Rh4NiIn5 intermetallic (P4/mmm); MACE-MPA-0 (machine-learned potential); conventional cell volume (10 atoms) 167.0 Å³; volume per atom 16.70 Å³
PdPtGe (palladium platinum germanide) (Pm); PET-OMat-S (machine-learned potential); conventional cell volume 141.4 Å³; number of atoms in the cell 9
RbCl2 (I4/mmm); B1WC; conventional cell volume (12 atoms) 433.1 Å³
Na2Pu2O7 (sodium plutonium oxide) (C2/m); r2SCAN+U; conventional cell volume 627.9 Å³; number of formula units Z 4
SrCa2Zn2Ga2 (R-3m); DFT (r2SCAN); conventional cell volume (hexagonal axes) 537.0 Å³; number of formula units Z 3
Ca2TeF2 (Fmmm); DFT (r2SCAN); conventional cell volume 391.9 Å³; number of formula units Z 4
WMoS3Te (Imm2); MACE-MPA-0+D3(BJ) (machine-learned potential); conventional cell volume (24 atoms) 468.9 Å³
ZrWCr4 intermetallic (Pmma); DFT (PBEsol); conventional cell volume (12 atoms) 163.3 Å³
Cs2NbI2Cl4 (I4/mmm); r2SCAN+rVV10; conventional cell volume (Z = 2) 617.8 Å³
Na4P3 (Cmcm); DFT (r2SCAN); conventional cell volume 608.2 Å³; number of atoms in the cell 28
zinc-blende AlSb; RPBE+D4; conventional cell volume 229.2 Å³; number of atoms in the cell 8; volume per atom 28.65 Å³
SrAl2Sb2 (strontium aluminum antimonide) (R-3m); PET-OMat-S (machine-learned potential); conventional cell volume (hexagonal axes, Z = 3) 458.7 Å³; volume per atom 30.58 Å³
ScBiO3 (scandium bismuth oxide) (P-3m1); DFT (PBEsol); conventional cell volume 130.6 Å³; number of atoms in the cell 10; volume per atom 13.06 Å³
MnPtSi (manganese platinum silicide) (Pnma); DFT (r2SCAN); conventional cell volume (Z = 4) 173.9 Å³; volume per atom 14.49 Å³
Nb2SC MAX phase; DFT (PBEsol); conventional cell volume (Z = 2) 106.6 Å³
Mg15PdGa32O64 (magnesium palladium gallium oxide) (C2/m); DFT (r2SCAN); conventional cell volume 2278 Å³; number of atoms in the cell 224